DFT results

r2SCAN meta-GGA run on Fe7Mo (P-6m2) (remark: doubtful: it relaxed to a cell whose proportions differ from the given one's by over 8%) finished: volume of the conventional unit cell = 99.86 Å³, number of formula units Z = 1
r2SCAN meta-GGA run on RuSrAs2 (P4/nmm) finished: volume of the conventional unit cell = 178.6 Å³, number of atoms in the cell = 8
r²SCAN+rVV10 run on C28H28Cu2I2N6S2 (P-1) finished: volume of the conventional unit cell = 741.2 Å³, number of formula units Z = 1, volume per atom = 10.90 Å³
DFT (PBE) run on Ni7Zr4Ge6 (Im-3m) finished: volume of the conventional unit cell (Z = 2) = 502.5 Å³
r²SCAN+rVV10 run on AlIn2Cu3Te6 (I-42d) finished: volume of the conventional unit cell (Z = 4) = 1385 Å³
DFT (PBEsol) run on CoTa4P (P4/mcc) finished: volume of the conventional unit cell = 182.5 Å³, number of atoms in the cell = 12, volume per atom = 15.21 Å³
SOGGA run on cadmoselite (CdSe) finished: volume of the conventional unit cell = 111.8 Å³, number of formula units Z = 2
r²SCAN+rVV10 run on CuSe4S2Br2 (P-1) finished: volume of the conventional unit cell (Z = 1) = 226.4 Å³
r2SCAN meta-GGA run on CuMg2Sc2 (I4/mmm) finished: volume of the conventional unit cell = 207.0 Å³, number of atoms in the cell = 10
r2SCAN meta-GGA run on In5Y3 (Cmcm) finished: volume of the conventional unit cell = 825.0 Å³, number of atoms in the cell = 32
r²SCAN+U run on MnBiSbO6 (P312) finished: volume of the conventional unit cell (9 atoms) = 114.0 Å³
r2SCAN meta-GGA run on BiAu2Pd (P4/mmm) finished: volume of the conventional unit cell = 78.84 Å³, number of atoms in the cell = 4
r²SCAN+U run on LiIrF4 (I-42m) finished: volume of the conventional unit cell = 272.9 Å³, number of formula units Z = 4
r²SCAN+rVV10 run on Bi2In5 (C2/m) finished: volume of the conventional unit cell (28 atoms) = 788.5 Å³
rVV10 run on MoSnSe4 (P-6m2) finished: volume of the conventional unit cell = 143.5 Å³, number of formula units Z = 1
DFT-LDA run on K2BiIO6 (Fm-3m) finished: volume of the conventional unit cell (Z = 4) = 589.8 Å³, volume per atom = 14.75 Å³